formula, symmetry, method, unit-cell volume (Z = 8) [Å³]
monoclinic BeP2 (beryllium diphosphide), P21/c, r2SCAN, 391.0